Calculated properties

compound, symmetry, theory, result
Ga2In2STe3, "P3m1, no. 156", rev-vdW-DF2, cell volume 248.1 Å³; number of formula units Z 1
PdPtGeSi, "Pmc21, no. 26", PBEsol, cell volume V (8 atoms) 122.6 Å³